First-principles data

Q: What does r2SCAN give for HfZr3O8 in P-43m?
A: The conventional cell volume is 133.4 Å³ and the number of atoms in the cell is 12.

Task: estimate the SevenNet-0 (machine-learned potential) result for CoHf2Ge in P21/m (remark: doubtful: it relaxed to a cell whose proportions differ from the given one's by over 8%).
Answer: conventional cell volume (Z = 2) 139.7 Å³